DFT results

BaZrSe3 (space group Pm-3m); r2SCAN+rVV10; net moment per formula unit 0.00 μB